## palladium [Fd-3m, #227]
DFT-PBEsol results
conventional cell volume (24 atoms): 368.6 Å³
volume per atom: 15.36 Å³

## gallium dibromide [C2/m, #12]
rVV10 results
conventional cell volume: 383.8 Å³
number of atoms in the cell: 12